{"compound": "monoclinic Li2PbMg3O6", "space_group": "C2/m", "method": "hybrid DFT (HSE06)", "calculated band gap [eV]": 3.54}
{"compound": "tetragonal Cu2CdGeTe4", "space_group": "I-42m", "method": "r2SCAN+rVV10 shifted to the HSE06 gap", "refractive index at 589 nm (across c)": 3.04, "refractive index at 589 nm (along c)": 2.85}
{"compound": "rhombohedral Ca4ScTa3N8", "space_group": "R-3m", "method": "DFT (r2SCAN)", "resistivity times mean free path along worst axis [×10⁻¹⁶ Ω m²]": 21.3}
{"compound": "orthorhombic In3GaSbAs3", "space_group": "Amm2", "method": "DFT (r2SCAN)", "lattice constant a [Å]": 4.328, "lattice constant b [Å]": 8.634, "lattice constant c [Å]": 12.23, "density [g/cm³]": 5.526, "mean distance to the nearest neighbour [Å]": 2.576}
{"compound": "orthorhombic Tb4GaSbS9", "space_group": "Aea2", "method": "DFT (LDA)", "energy of formation [eV/atom]": -1.65}
{"compound": "orthorhombic WAlAs", "space_group": "Fdd2", "method": "HSEsol", "net moment [μB/atom]": 0.00}
{"compound": "non-crystalline Ge–Si–Te–Se (44 at.% Ge, 21 at.% Si, 23 at.% Te and 12 at.% Se)", "method": "r2SCAN+rVV10", "remark": "a learned potential made the glass", "density [g/cm³]": 4.73}
{"compound": "orthorhombic MgNiO3", "space_group": "Pnma", "method": "r2SCAN+U", "mean Bader basin volume (Mg) [Å³]": 4.5, "mean Bader basin volume (Ni) [Å³]": 6.7, "mean Bader basin volume (O) [Å³]": 10.9}
{"compound": "rhombohedral Li2Lu2Pd2SiGe", "space_group": "R3m", "system": "m/n superlattice, m = 2, n = 2", "method": "TPSS", "calculated band gap [eV]": 0.41}
{"compound": "cation-ordered rock salt lithium orthoniobate", "system": "niobium-on-lithium antisite defect", "method": "DD-RSH-CAM", "zero phonon line (hole capture at charge +3) [eV]": 4.04, "relaxation energy (hole capture at charge +3) [eV]": 1.38, "mean phonon energy (hole capture at charge +3) [meV]": 77, "lower bound on the Huang Rhys factor (hole capture at charge +3)": 17.8, "classical barrier to nonradiative capture (hole capture at charge +3) [eV]": 1.28, "emission peak if radiative (hole capture at charge +3) [eV]": 2.66}
{"compound": "tetragonal W2AlB2", "space_group": "P4/mbm", "method": "DFT (r2SCAN)", "electrons per atom (filled shells, W 5d)": 5.1, "band centre from the Fermi level (filled shells, W 5d) [eV]": -3.22, "electrons per atom (filled shells, Al 3p)": 1.9, "band centre from the Fermi level (filled shells, Al 3p) [eV]": -5.28, "electrons per atom (filled shells, B 2p)": 2.6, "band centre from the Fermi level (filled shells, B 2p) [eV]": -4.91}
{"compound": "wurtzite-derived Mg2SbN3", "space_group": "Cmc21", "system": "Li on Mg's site", "method": "r2SCAN with HSE06 band edges", "remark": "further charges may be stable", "emission width at 300 K (electron capture at charge 0) [eV]": 0.49}